When In<sub>4</sub>AsTe<sub>4</sub>I [Pmm2] is calculated with DFT (PBE), the ρ<sub>calc</sub> is 5.15 g cm⁻³, the energy above the convex hull of competing phases is 48 meV atom⁻¹, the cohesive energy is 2.62 eV per atom and the DOS(E<sub>F</sub>) is 0.02 per eV per atom.
We ran DFT (r2SCAN) on CoP2 [P21/c] and found that its ρ<sub>calc</sub> is 5.18 g cm⁻³, its energy above the convex hull of competing phases is -10 meV atom⁻¹ and its cohesive energy is 4.35 eV per atom. Experimentally, it has a density of 5.08 g/cm³ (monoclinic, 300 K).